Simulation summary

We ran r2SCAN meta-GGA on Y4Pd2CuAu [No. 139] and found that its enthalpy of formation is -0.7 eV per atom.
When Cd4SeS3 [No. 215] is calculated with MS2 (remark: doubtful: it includes the strain energy of another functional's geometry), the enthalpy of formation is -0.6 eV per atom.
When RbSnBr2Cl [No. 62] is calculated with r²SCAN+rVV10, the enthalpy of formation is -1.4 eV per atom.
When KFe3O5 [No. 155] is calculated with r²SCAN+U, the enthalpy of formation is -1.7 eV per atom.
When Al3PSb2 [Imm2] is calculated with DFT (PBEsol), the enthalpy of formation is -0.2 eV per atom.
We ran rSCAN on a sheet of Nb2ReS6 (remark: doubtful: it includes the strain energy of another functional's geometry) and found that its enthalpy of formation is -1.1 eV per atom.
When YNiGa [No. 62] is calculated with r2SCAN meta-GGA, the enthalpy of formation is -0.7 eV per atom.
When Ra2TiTcO6 [Amm2] is calculated with r²SCAN+rVV10, the enthalpy of formation is -2.9 eV per atom.
We ran PBE+D3(BJ) on CdAu5 [F-43m] (remark: doubtful: it includes the strain energy of another functional's geometry) and found that its enthalpy of formation is 0.1 eV per atom.
We ran r2SCAN meta-GGA on Ba2Pt2H [Pmmn] and found that its enthalpy of formation is -0.7 eV per atom.
When KFe2OF5 [No. 71] is calculated with r²SCAN+U, the enthalpy of formation is -2.5 eV per atom.
When CoAuAl2 [No. 225] is calculated with PET-OMat-S (machine-learned potential), the enthalpy of formation is -0.3 eV per atom.
When CsKCrI4 [No. 119] is calculated with r2SCAN meta-GGA, the enthalpy of formation is -1.2 eV per atom.
We ran r²SCAN+rVV10 on Ra2BaCaBi2 [No. 71] and found that its enthalpy of formation is -0.9 eV per atom.
We ran r2SCAN meta-GGA on LaNi2Sb2 [No. 129] and found that its enthalpy of formation is -0.7 eV per atom.
When WMoO4 [No. 2] is calculated with r2SCAN meta-GGA, the enthalpy of formation is -2.1 eV per atom.